First-principles data

With r²SCAN, we obtain for RhSrAs₂ (Imm2, orthorhombic) a states at the Fermi level per eV per atom of its element (Sr 4d) of 0.32, a states at the Fermi level per eV per atom of its element (Rh 4d) of 0.96, a states at the Fermi level per eV per atom of its element (As 4s) of 0.017 and a states at the Fermi level per eV per atom of its element (As 4p) of 0.33.

With r²SCAN, we obtain for Al₄Nb₃Ti (Pmn2₁, orthorhombic) a states at the Fermi level per eV per atom of its element (Ti 3d) of 1.07, a states at the Fermi level per eV per atom of its element (Nb 4d) of 0.98 and a states at the Fermi level per eV per atom of its element (Al 3p) of 0.15.

Calculations on In₄Ag₂Sc (P4/mmm, tetragonal) with r²SCAN yield a states at the Fermi level per eV per atom of its element (Sc 3d) of 0.85, a states at the Fermi level per eV per atom of its element (Ag 4d) of 0.067, a states at the Fermi level per eV per atom of its element (In 5s) of 0.051 and a states at the Fermi level per eV per atom of its element (In 5p) of 0.28.

With r²SCAN, we obtain for Ga₃Ni₅Ba (Cmcm, orthorhombic) a states at the Fermi level per eV per atom of its element (Ba 5d) of 0.35, a states at the Fermi level per eV per atom of its element (Ni 3d) of 0.43, a states at the Fermi level per eV per atom of its element (Ga 4s) of 0.042 and a states at the Fermi level per eV per atom of its element (Ga 4p) of 0.34.

With r²SCAN, we obtain for CuHoAs₂ (P4/nmm, tetragonal) a states at the Fermi level per eV per atom of its element (Ho 5d) of 0.13, a states at the Fermi level per eV per atom of its element (Cu 3d) of 0.096, a states at the Fermi level per eV per atom of its element (As 4s) of 0.023 and a states at the Fermi level per eV per atom of its element (As 4p) of 0.23.

With r²SCAN, we obtain for InPt₂Y₅ (I4/mcm, tetragonal) a states at the Fermi level per eV per atom of its element (Y 4d) of 1.16, a states at the Fermi level per eV per atom of its element (Pt 5d) of 0.15, a states at the Fermi level per eV per atom of its element (In 5s) of 0.026 and a states at the Fermi level per eV per atom of its element (In 5p) of 0.72.

With r²SCAN, we obtain for Nb5Mo (Cmmm) a states at the Fermi level per eV per atom of its element (Nb 4d) of 1.09 and a states at the Fermi level per eV per atom of its element (Mo 4d) of 0.79.

With r²SCAN, we obtain for PdNbTi₃ (C2/m, monoclinic) a states at the Fermi level per eV per atom of its element (Ti 3d) of 1.28, a states at the Fermi level per eV per atom of its element (Nb 4d) of 0.83 and a states at the Fermi level per eV per atom of its element (Pd 4d) of 0.20.

With r²SCAN, we obtain for Au₅Cu₆Si (Immm, orthorhombic) a states at the Fermi level per eV per atom of its element (Cu 3d) of 0.099, a states at the Fermi level per eV per atom of its element (Au 5d) of 0.075 and a states at the Fermi level per eV per atom of its element (Si 3p) of 0.46.

Calculations on CaHfPt (P4/nmm) with r²SCAN yield a states at the Fermi level per eV per atom of its element (Ca 3d) of 0.50, a states at the Fermi level per eV per atom of its element (Hf 5d) of 0.99 and a states at the Fermi level per eV per atom of its element (Pt 5d) of 0.13.

With r²SCAN, we obtain for ZnSc₂Si₂ (P4/mbm, tetragonal) a states at the Fermi level per eV per atom of its element (Sc 3d) of 0.41, a states at the Fermi level per eV per atom of its element (Zn 3d) of 0.011 and a states at the Fermi level per eV per atom of its element (Si 3p) of 0.12.

Calculations on AlIn₃Au₂ (P4̄m2, tetragonal) with r²SCAN yield a states at the Fermi level per eV per atom of its element (Au 5d) of 0.063, a states at the Fermi level per eV per atom of its element (In 5s) of 0.082, a states at the Fermi level per eV per atom of its element (In 5p) of 0.32 and a states at the Fermi level per eV per atom of its element (Al 3p) of 0.31.